First-principles data

crystal & space group & functional & shear modulus [GPa] & Young's modulus [GPa] & Poisson ratio & density [g/cm³] & hydrostatic bulk modulus [GPa] & universal anisotropy index \\
\hline
C$_{2}$H$_{6}$O$_{6}$P$_{2}$Pu & P2$_{1}$/c & r2SCAN+rVV10 & 9.9 & 25.4 & 0.29 & 3.65 & 19.8 & 1.7 \\
Y$_{8}$As$_{3}$Se$_{5}$ & R$\bar{3}$m & r²SCAN & 50.2 & 125 & 0.24 & 5.69 & 80.6 & 1.0 \\